First-principles data

## CaBiO$_3$ (space group R3), electrons
r2SCAN+SOC results
remark: The electrons are so heavy that they may hop rather than move in bands, which the calculation assumes
thermopower at 300 K for a doping level of 1e+18 cm⁻³: -782 μV K⁻¹
thermopower at 300 K for a doping level of 1e+19 cm⁻³: -583 μV K⁻¹
thermopower at 300 K for a doping level of 1e+20 cm⁻³: -385 μV K⁻¹
thermopower at 300 K for a doping level of 1e+21 cm⁻³: -189 μV K⁻¹